{"compound": "La3VO5(OH)3", "space_group": "P2_1/m", "method": "r²SCAN+U+rVV10", "unit cell volume [Å³]": 371.7, "number of atoms in the cell": 30}
{"compound": "InGa3PAs2Sb", "space_group": "Pm", "method": "DFT (PBE)", "unit cell volume [Å³]": 212.8, "number of formula units Z": 1, "volume per atom [Å³]": 26.60}
{"compound": "CaLa2Ru", "space_group": "P4/mmm", "method": "HSE06 hybrid DFT", "unit cell volume (4 atoms) [Å³]": 130.4}
{"compound": "CoPdCuSn", "space_group": "P3m1", "method": "r2SCAN meta-GGA", "conventional cell volume (Z = 1) [Å³]": 64.57, "volume per atom [Å³]": 16.14}
{"compound": "ThCu2P2", "space_group": "P-3m1", "method": "r²SCAN+rVV10", "volume of the conventional unit cell (Z = 1) [Å³]": 89.35, "volume per atom [Å³]": 17.87}
{"compound": "TaNb2Au6In3", "space_group": "Cmmm", "method": "DFT (PBEsol)", "cell volume (24 atoms) [Å³]": 434.2}
{"compound": "SiSn", "space_group": "Imm2", "method": "GFN1-xTB (tight binding)", "cell volume (12 atoms) [Å³]": 325.3, "volume per atom [Å³]": 27.11}
{"compound": "2H-WS2", "space_group": "P63/mmc", "method": "r²SCAN+rVV10", "conventional cell volume [Å³]": 108.7, "number of formula units Z": 2}
{"compound": "LiBiF6", "space_group": "R-3", "method": "r²SCAN+rVV10", "unit cell volume (hexagonal axes, 24 atoms) [Å³]": 301.2}
{"compound": "alpha-BeI2", "space_group": "Ibam", "method": "r²SCAN+D3(BJ)", "cell volume [Å³]": 413.7, "number of atoms in the cell": 12, "volume per atom [Å³]": 34.47}
{"compound": "B7NSb6", "space_group": "I-4m2", "method": "HSE06 hybrid DFT", "unit cell volume [Å³]": 448.5, "number of atoms in the cell": 28, "volume per atom [Å³]": 16.02}
{"compound": "BaNiGe", "space_group": "Pnma", "method": "r2SCAN meta-GGA", "unit cell volume (Z = 4) [Å³]": 302.6, "volume per atom [Å³]": 25.22}
{"compound": "Bi2SSe2", "space_group": "C2/m", "method": "HSE06+D3(BJ)", "unit cell volume (10 atoms) [Å³]": 263.4, "volume per atom [Å³]": 26.34}
{"compound": "Sc9NiPd2", "space_group": "Immm", "method": "DFT (PBEsol)", "cell volume V (Z = 2) [Å³]": 479.0}
{"compound": "Co2Cu3Al2", "space_group": "R3m", "method": "r2SCAN meta-GGA", "volume of the unit cell (hexagonal axes) [Å³]": 256.6, "number of atoms in the cell": 21}
{"compound": "Mg2AlCr3O8", "space_group": "R-3m", "method": "r2SCAN meta-GGA", "unit-cell volume (hexagonal axes, Z = 3) [Å³]": 424.6}